Simulation summary

tetragonal Ta-Nb-Mn compound Ta₂NbMn (P4/mmm) was studied in r²SCAN, where its electric field gradient Vzz at Ta equals 5.24 ×10²¹ V/m², its ηQ(Ta) equals 0.00, its absolute value of the nuclear quadrupole coupling constant of tantalum equals 401 MHz, its highest zero-field quadrupole resonance frequency of the Ta nuclei equals 86.0 MHz, its electric field gradient Vzz at Nb equals 3.12 ×10²¹ V/m² and its ηQ(Nb) equals 0.00.
BaPd4Ga4 (I4/m) was studied in r²SCAN, where its electric field gradient Vzz at Ba equals 8.46 ×10²¹ V/m², its ηQ(Ba) equals 0.00, its absolute value of the nuclear quadrupole coupling constant of barium equals 48.3 MHz, its highest zero-field quadrupole resonance frequency of the Ba nuclei equals 24.1 MHz, its electric field gradient Vzz at Pd equals 3.64 ×10²¹ V/m² and its ηQ(Pd) equals 0.20.
CeHgF6 (Fm-3m) was studied in r²SCAN, where its electric field gradient Vzz at Ce equals 0.00 ×10²¹ V/m², its electric field gradient Vzz at Hg equals 0.00 ×10²¹ V/m², its electric field gradient Vzz at F equals 8.59 ×10²¹ V/m² and its ηQ(F) equals 0.00.
Ca2NiIr3 (R-3m) was studied in r²SCAN, where its electric field gradient Vzz at Ca equals -0.78 ×10²¹ V/m², its ηQ(Ca) equals 0.00, its absolute value of the nuclear quadrupole coupling constant of calcium equals 0.772 MHz and its highest zero-field quadrupole resonance frequency of the Ca nuclei equals 0.165 MHz.